Calculated properties

Q: What does AM05 give for ScNbSe4 (P2/c)?
A: The theoretical bandgap is 0.00 eV.

Q: What does r2SCAN+rVV10 give for Fm-3m Pt(100) on F-43m ZnS(100), fit 2 (remark: this method failed a lab check: work of separation)?
A: The interfacial work of separation is 2.58 J/m².

Q: What does r2SCAN+rVV10 shifted to the HSE06 gap give for Rb2CuI2Cl2 (Cmce)?
A: The static refractive index n(0) is 1.98, the electronic dielectric constant is 3.92, the index of refraction n for 589 nm light is 2.08, the double refraction at long wavelengths is 0.271, the birefringence Δn at 589 nm is 0.469 and the threshold energy for direct absorption of 1 per micrometer is 1.97 eV.

Q: What does DFT-HSE06 give for Mg4SeSTe2 (Ama2)?
A: The theoretical bandgap is 2.67 eV.